Computed values

Within PET-OMat-S (machine-learned potential), La3Ti3Al2C2 [P4mm] is found to have a volume of the conventional unit cell of 205.2 Å³, a number of formula units Z of 1 and a volume per atom of 20.52 Å³. Sr2SiSe2S2 [P21/m] was studied in r2SCAN+rVV10, where its volume of the conventional unit cell (Z = 2) equals 364.4 Å³ and its volume per atom equals 26.03 Å³. BaRu2P2 [I4/mmm] was studied in r2SCAN, where its volume of the conventional unit cell (10 atoms) equals 199.3 Å³. InAu2Sb [Pm] was studied in PBEsol, where its volume of the conventional unit cell equals 85.53 Å³ and its number of formula units Z equals 1. Within r2SCAN+rVV10, NaIn5I6 [C2/m] is found to have a volume of the conventional unit cell of 947.5 Å³, a number of atoms in the cell of 24 and a volume per atom of 39.48 Å³. Within r2SCAN, PuF4 [I41/amd] is found to have a volume of the conventional unit cell (Z = 4) of 308.4 Å³. La2YGa3N6 [C2] was studied in SOGGA, where its volume of the conventional unit cell equals 344.2 Å³ and its number of atoms in the cell equals 24. CaSnBr4 [C2/m] was studied in r2SCAN+rVV10, where its volume of the conventional unit cell (12 atoms) equals 396.2 Å³. Within rev-vdW-DF2, HfTiN2 [P4/mmm] is found to have a volume of the conventional unit cell of 42.51 Å³ and a number of formula units Z of 1. In3AlNP3 [Cm] was studied in LDA, where its volume of the conventional unit cell (Z = 2) equals 329.3 Å³. PaN [Fm-3m] was studied in MACE-MPA-0 (machine-learned potential), where its volume of the conventional unit cell equals 121.9 Å³ and its number of formula units Z equals 4. Within LDA, ScSbSe2Te [R3m] is found to have a volume of the conventional unit cell (hexagonal axes) of 385.3 Å³ and a number of atoms in the cell of 15.